Simulation summary

rhombohedral MoOs3Si4 (space group R3), spin-orbit: if heavy
functional: the Boltzmann equation for a metal (on r2SCAN's electron-phonon coupling, with PBEsol's spin-orbit correction)
resistivity due to electron-phonon scattering at 300 K: 113.65 micro-ohm cm
electrical resistivity due to phonon scattering at 300 K in the direction of highest conductivity (r²SCAN plus any spin-orbit coupling correction): 113.28 micro-ohm cm
resistivity anisotropy ρ_max/ρ_min (r2SCAN, with any spin-orbit correction): 1.01
electron λ_mfp(300 K): 1.9 nm
r2SCAN Drude scattering time τ of electrons at 300 K, including any SOC correction: 6.5 fs
line resistivity at 8 nm linewidth and 300 K (square cross-section, r2SCAN with any spin-orbit coupling correction): 136.0 micro-ohm cm

CaCu2Ga (space group P63/mmc), spin-orbit: if heavy
functional: phonons alone in r2SCAN, at 300 K
resistivity due to electron-phonon scattering at 300 K: 9.06 micro-ohm cm
electron MFP at 300 K (r²SCAN, incl. SOC correction if any): 12.4 nm